compound; space group; system; functional; remark; result
WMoPt3; C2/m, monoclinic; -; r²SCAN; -; E_form -0.26 eV per atom
MgZn2Se2Te; P3m1, trigonal; -; GGA-PBEsol; -; "lowest optical phonon frequency at Γ (imaginary shown as negative) 33.38 1/cm; direction-averaged lattice contribution to the thermal conductivity at 300 K 6.451 W/m-K; 300 K lattice thermal conductivity (LTC) transverse to the c axis 6.908 W/m-K; c-axis lattice thermal conductivity at 300 K 5.537 W/m-K; average κL at 300 K (isotopically pure) 6.689 W/m-K"
TiAl(101) (P4/mmm) deposited on MoO3(100) (Pnma); -; -; r2SCAN+rVV10; this method failed a lab check: work of separation; interfacial work of separation 3.44 J/m2
Ba3LaZn4; P4/mmm, tetragonal; -; r²SCAN; -; "unscreened free-carrier plasma energy ħω_p 3.86 eV; smallest principal Drude plasma energy ħω_p 2.86 eV; lowest plasmon energy 8.72 eV; negative of the ratio of the real to the imaginary part of the permittivity at 633 nm 0.42; solar absorptance at zero transmittance 37 %; visible light transmission (VLT) through a 10 nm film 33 %"
K2CeCuF8; P-1, triclinic; -; r²SCAN; -; effective mass of electrons 20.00 m_e
sodium bismuth titanate (NaBiTi2O6); Imm2, orthorhombic; -; AM05; -; effective mass of electrons 0.89 m_e
Ag2FeSbO6; P21/c, monoclinic; -; r2SCAN+U; -; "Ag 4d electron count per atom (filled states) 9.5; occupied Ag 4d band center relative to the valence band maximum -2.72 eV; Fe 3d electron count per atom (filled states) 5.6; occupied Fe 3d band center relative to the valence band maximum -6.23 eV; Sb 5s electron count per atom (filled states) 0.7; occupied Sb 5s band center relative to the valence band maximum -8.58 eV"
MnFeZn4; P4/mmm; +0.8% uniaxial strain along [100]; HISS; -; calculated E_gap 0.00 eV
silver selenide (Ag2Se); Pnma, orthorhombic; -; r2SCAN + SOC; The undoped crystal's own electrons and holes change the coefficient by 10 μV/K or more up to 10¹⁹ per cm³ at 300 K, up to 10²⁰ at 600 K and up to 10²⁰ at 900 K, and the second set's often at heavier doping and lower temperature too. Those values hang on the gap, and on giving electrons and holes the same relaxation time. r2SCAN usually makes a gap too narrow. HSE06 gives these bands a gap of 0.28 eV; "Seebeck coefficient α at 300 K without doping 16 uV/K; Seebeck coefficient α at 600 K without doping 21 uV/K; Seebeck coefficient α at 900 K without doping 15 uV/K"
Re4FeAlB2; P-6m2, hexagonal; -; r²SCAN; -; "maximum local magnetic moment 2.66 Bohr magnetons; magnetic polarization J 0.00 T; magnitude of the spin polarisation of the Fermi-level density of states 0.00 %; min(E_non-FM) − EFM -213 meV per magnetic atom"
Ta(110) on Pt2Si(101) (ThH2 structure); -; -; r2SCAN+rVV10; this method failed its lab check; "interfacial work of separation 4.08 J/m2; interfacial work of adhesion (bounded above by 2γ of the metal) 4.08 J/m2; Young contact angle θY 65 deg"
TiNi4Al5; P4/mmm, tetragonal; under biaxial strain of +2% in the (001) plane, other dimensions fixed; SevenNet-0 (machine-learned potential); -; "total energy per atom referenced to zero strain 10.66 meV atom⁻¹; mean in-plane normal stress in the tension-positive convention 6.262 GPa"
Ti2Ni2In; P4/mbm, tetragonal; -; PET-OMat-S (machine-learned potential); -; volume per atom 15.0 Å³/atom
ScAl3N4(010) (Cm) [wurtzite (11-20)] deposited on CdS(110) (F-43m); -; -; r2SCAN+rVV10; -; "interfacial work of separation 0.99 J/m2; shortest interatomic distance across the interface 2.23 angstrom; interface dipole (ID) -0.99 eV"
ScGaO3; C2/c; -; r²SCAN; -; "elastic constant C44 91.7 GPa; elastic constant C55 70.5 GPa; elastic constant C66 61.4 GPa; elastic constant C15 1.4 GPa; elastic constant C25 15.7 GPa; elastic constant C35 -4.7 GPa"
MoTeS on PtTeS; -; -; HSE06 with r2SCAN's spin-orbit shift; -; "calculated Eg(bottom layer) 1.230 eV; calculated Eg(top layer) 1.490 eV"
Zr2CuZn; P4/mmm; -; HSE; -; bulk modulus K 113 GPa
Ca4SbPO; I4mm, tetragonal; electron carriers; r2SCAN + SOC; -; "peak thermoelectric power factor per relaxation time at 300 K 2.9 ×10¹⁰ W/(m K² s); peak thermoelectric power factor per relaxation time at 900 K 17 ×10¹⁰ W/(m K² s)"
Hg2Cd2ZnTe5; I-4m2; -; r2SCAN+rVV10; -; "bulk-to-shear modulus ratio 2.97; speed of sound (longitudinal) 3.12 km s⁻¹; shear wave velocity 1.50 km s⁻¹; Debye velocity 1.69 km s⁻¹; Debye temperature 156 K; lower limit of lattice thermal conductivity 0.33 W/m-K"
a-SiO2/mostly crystalline HfO2 interface with a 75/25 Dy/Sn mixed-oxide layer; -; -; r²SCAN; a learned potential made the glass; "ΔVT -0.245 V; increase in stack thickness 2.592 angstrom; formation energy per cation from the crystalline oxide 0.143 eV"
diopside-type CaMgGe2O6; -; at 600 kelvin; r²SCAN; -; "frequency at 50% cumulative lattice thermal conductivity 89 1/cm; frequency at 90% cumulative lattice thermal conductivity 350 1/cm"
La3TiSb5 (0001); P63/mcm, hexagonal; terminated by a half layer of TiSb2 over La3Sb3; r2SCAN+rVV10; -; vacuum work function 3.74 eV
4H-SiC; P63mc; F on C's site next to interstitial N; r²SCAN; "F_C–N_i(+2) can rearrange into a lower defect; F_C–N_i can rearrange into a lower defect; N_i can rearrange into a lower defect"; binding energy of the complex (F_C^{••} + N_i^{×} ⇌ (F_C–N_i)^{••}, isolated defects minus complex) 3.06 eV
Sc4Sb3Se; Pmm2, orthorhombic; -; AM05; -; average DOS within approximately ±0.2 eV of the Fermi level 0.432 states/eV per atom
InGaO3(10-12) (P63/mmc) deposited on CaO2(001) (I4/mmm); -; -; r2SCAN+rVV10; -; "interfacial work of separation 0.813 J/m2; shortest interatomic distance across the interface 2.07 angstrom; interface dipole (ID) 1.51 eV"
ordered CdSnAs1.5P0.5; C2, monoclinic; at 600 kelvin; r2SCAN+rVV10; -; "phonon thermal conductivity 3.5 W/m-K; isotopically pure lattice thermal conductivity 3.5 W/m-K; κph with boundary scattering for 100 nm grains 1.8 W/m-K; lattice thermal diffusivity 2.4 mm²/s; CV per unit volume 1.50 MJ/(m³ K); Cv-weighted anharmonic phonon linewidth as % of frequency 3.2"
ordered LaIr2Ga1.5Al0.5; P-4m2, tetragonal; -; r²SCAN; -; "Ga 4s electron count per atom (filled states) 1.1; centroid of the occupied Ga 4s PDOS (EF = 0) -7.18 eV; Ga 4p electron count per atom (filled states) 2.1; centroid of the occupied Ga 4p PDOS (EF = 0) -3.41 eV; Al 3p electron count per atom (filled states) 1.9; centroid of the occupied Al 3p PDOS (EF = 0) -3.80 eV"
ScV3O9; C2/c; -; r2SCAN+rVV10; -; bulk modulus K 33 GPa
CaSi6N8; Imm2; (101) surface; r²SCAN; -; surface energy γ 2.20 J/m2
GdTeAt; Pmmn, orthorhombic; -; r2SCAN+rVV10 shifted to the HSE06 gap; -; "RI (long-wavelength limit) 2.58; optical permittivity ε_opt 6.64; refractive index at 589 nm 2.95; double refraction at long wavelengths 0.178; birefringence Δn at 589 nm 0.398; direct absorption edge (α = 1 μm⁻¹) 2.39 eV"
ZnTiNb2O8; P2, monoclinic; Cd replacing Zn, on 1 of 4 sublattice sites; r²SCAN; -; "unit-cell edge length a 4.722 angstrom; b-axis length 5.713 angstrom; length of lattice vector c 4.991 angstrom; mean distance between the dopant and its 4 nearest neighbours 2.189 angstrom; per-atom volume change ΔV/V0 1.598 %"
Na3TiCl6; P21/c; -; r2SCAN+U; -; "mean net atomic charge of Na from Bader analysis 0.89 e; mean net atomic charge of Ti from Bader analysis 1.95 e; mean net atomic charge of Cl from Bader analysis -0.77 e"